Sc3MnIr4 in P4/mmm, No. 123 was studied in r2SCAN, where its unit cell volume (Z = 1) equals 127.7 Å³. Within PBE, FeAu3 in Pm-3m, No. 221 (remark: not the ground state) is found to have a unit cell volume (4 atoms) of 68.44 Å³ and a volume per atom of 17.11 Å³. Within MACE-MPA-0 (machine-learned potential), PtCoNi14 in Amm2, No. 38 is found to have a unit cell volume (Z = 2) of 360.8 Å³. LiFeAu2Al2 in P-3m1, No. 164 was studied in r2SCAN, where its unit cell volume (6 atoms) equals 90.24 Å³. Cd2SeCl2 in P-3m1 was studied in r2SCAN+rVV10, where its unit cell volume equals 119.8 Å³, its number of atoms in the cell equals 5 and its volume per atom equals 23.95 Å³. Ti5ON4 in P63/mmc, No. 194 was studied in r2SCAN, where its unit cell volume equals 191.4 Å³, its number of atoms in the cell equals 20 and its volume per atom equals 9.570 Å³. Gd2MgO4 in P-3m1, No. 164 was studied in r2SCAN, where its unit cell volume (Z = 10) equals 940.8 Å³ and its volume per atom equals 13.44 Å³. Within PBEsol, TiTaO4 in P2/c, No. 13 is found to have a unit cell volume (Z = 2) of 132.2 Å³ and a volume per atom of 11.01 Å³. Within OFR2, Ta3FeRh2 in P4/mmm is found to have a unit cell volume of 89.48 Å³ and a number of atoms in the cell of 6. Within MACE-MPA-0 (machine-learned potential), Ba3SrTaNbSe9 in P3m1 is found to have a unit cell volume (Z = 1) of 478.3 Å³. SrMo2O7 in P4/mbm, No. 127 was studied in r2SCAN, where its unit cell volume equals 334.0 Å³ and its number of formula units Z equals 2. Ca2ScRuO6 in C2/m, No. 12 was studied in MACE-MPA-0 (machine-learned potential), where its unit cell volume equals 246.5 Å³ and its number of formula units Z equals 2. TlPd2S3 in Pmm2, No. 25 was studied in r2SCAN, where its unit cell volume (Z = 2) equals 263.5 Å³. Within MACE-MPA-0 (machine-learned potential), Co2Mn3 in C2/m, No. 12 (remark: not the ground state) is found to have a unit cell volume (10 atoms) of 108.5 Å³. K16Bi7AlCl40 in Cm, No. 8 was studied in HSEsol, where its unit cell volume equals 3448 Å³, its number of atoms in the cell equals 128 and its volume per atom equals 26.94 Å³. CuScSe2 in I-42d, No. 122 was studied in r2SCAN+rVV10, where its unit cell volume (Z = 4) equals 382.2 Å³.